Calculated properties

Task: estimate the DFT-HSE06 result for Ta₂AuZn [P4/mmm, tetragonal].
Answer: conventional cell volume 66.40 Å³, number of formula units Z 1 and volume per atom 16.60 Å³

Task: estimate the MACE-MPA-0 (machine-learned potential) result for Lu₄P₃Bi [Pm3̄m, cubic].
Answer: conventional cell volume (8 atoms) 184.6 Å³

Q: What does rev-vdW-DF2 give for Hf₂TiS₄Se₂ [Cm, monoclinic]?
A: The conventional cell volume is 394.9 Å³ and the number of formula units Z is 2.

Q: What does DFT-r2SCAN give for Sr₂OIBr [Ima2, orthorhombic]?
A: The conventional cell volume is 604.6 Å³ and the number of atoms in the cell is 20.

Q: What does HSE12 give for Hf₂S₃ [C2/m, monoclinic]?
A: The conventional cell volume (20 atoms) is 392.3 Å³ and the volume per atom is 19.62 Å³.

Q: What does DFT-PBE give for double perovskite Ba₂NiMoO₆?
A: The conventional cell volume is 534.8 Å³, the number of formula units Z is 4 and the volume per atom is 13.37 Å³.

Task: estimate the revTPSS result for Ir₅In [P6̄2m, hexagonal].
Answer: conventional cell volume (6 atoms) 90.11 Å³

Task: estimate the DFT-PBEsol result for TaV [Pm3̄m, cubic].
Answer: conventional cell volume 30.73 Å³ and number of atoms in the cell 2

Q: What does DFT-PBEsol give for HfSn₃O₈ [P2, monoclinic]?
A: The conventional cell volume is 144.0 Å³, the number of atoms in the cell is 12 and the volume per atom is 12.00 Å³.

Q: What does r²SCAN+D3(BJ) give for Y6Si2CI6 [C2/m]?
A: The conventional cell volume is 917.2 Å³ and the number of formula units Z is 2.

Q: What does DFT-PBE give for MnTlAs [P4/nmm, tetragonal]?
A: The conventional cell volume is 146.5 Å³, the number of formula units Z is 2 and the volume per atom is 24.42 Å³.

Task: estimate the r²SCAN+rVV10 result for MgPd₅Ag₂ [I4/mmm, tetragonal].
Answer: conventional cell volume (16 atoms) 245.7 Å³

Q: What does DFT-PBEsol give for CoNi2Si6 [I4/mmm]?
A: The conventional cell volume is 229.4 Å³ and the number of formula units Z is 2.

Task: estimate the DFT-r2SCAN result for Ca3LaAlAs4 [Pbam].
Answer: conventional cell volume 944.6 Å³ and number of formula units Z 4

Task: estimate the DFT-HSE06 result for BiCdO2I [Cmcm].
Answer: conventional cell volume 427.6 Å³ and number of atoms in the cell 20

Q: What does r²SCANh give for Cu₁₅Mg₈GaSi₈Se₂₄S₈ [P1, triclinic]?
A: The conventional cell volume is 1359 Å³ and the number of formula units Z is 1.